Simulation summary

Within DFT (r2SCAN), La₂MgO₂Se₂ (space group P4̄m2) (at a temperature of 600 K) is found to have a median phonon group velocity (heat-carrying modes, κ_max direction) of 1.7 km s⁻¹ and a median relaxation time τ of the heat carriers in the direction of maximum thermal conductivity of 3.8 ps.